Calculated properties

AlGa2Ni3 [P-3m1] | r²SCAN | calculated E_g 0.00 eV
Zr2YN3 [P-3m1] | HSE06 | calculated E_g 0.00 eV
FeAsF6 [R-3] | HSE06 (remark: not the ground state) | calculated E_g 2.66 eV
2H-SiC [P63mc], -1.2% [1-100] uniaxial strain | GW (G0W0 from HSE06) | calculated E_g 3.41 eV [expt.: unstrained SiC (2H, P63mc): band gap = 3.3 eV (indirect)]
AlZn2Mg2, (100) slab, roughly 13 angstroms thick, using the ordered phase's crystallographic axes | HSE06 | calculated E_g 0.00 eV
SrMn2Sb2 [P-3m1] | HISS (remark: not the ground state; doubtful: it relaxed to a cell whose proportions differ from the given one's by over 8%) | calculated E_g 0.37 eV
Al2Sr2Si2P5N [P1] | PBEsol | calculated E_g 1.17 eV
CuGe12Si16As3 [P1] | evGW0 | calculated E_g 0.57 eV